Computed values

Calculations on N2S3Cl2 (space group P21) with r²SCAN+rVV10 yield a net moment of 0.00 μB per formula unit.
With DFT-HSE06, we obtain for topaz (Al2SiO4F2) a magnetic moment of 0.00 μB/formula unit.
With DFT (LDA), we obtain for Hf3VO8 (space group Cm) (remark: another spin order may be lower) a total magnetic moment of 1.00 μB/formula unit.
With DFT-r2SCAN, we obtain for rubidium auride (space group P42/nmc) a magnetic moment of 0.00 μB per formula unit.
Calculations on Rb2Sr2Te2O9 (space group P-3m1) with r²SCANh yield a net moment of 0.00 μB/formula unit.
Calculations on Fe2Rh5ZnB2 (space group P4/mbm) with DFT-r2SCAN yield a total spin moment of 8.75 μB/formula unit.
Calculations on Na2CdGeO4 (space group Pmn21) with DFT-r2SCAN yield a net magnetic moment per formula unit of 0.00 μB.
Calculations on MgBe2As2 (space group P-3m1) with r²SCAN+rVV10 yield a magnetic moment per formula unit of 0.00 μB.
With r²SCAN+rVV10, we obtain for Ba2La6O11 (space group R-3m) a total spin moment of 0.00 μB/formula unit.
Calculations on MnPdNi2 (space group Pmmm) with DFT-PBE yield a magnetic moment of 0.00 μB per formula unit.
With DFT-r2SCAN, we obtain for NiCu4 (space group R-3m) a total magnetic moment per formula unit of 0.36 μB.
Calculations on FeHfTe2 (space group P3m1) with DFT-r2SCAN (remark: the magnetic order is undecided) yield a net moment per formula unit of 0.00 μB.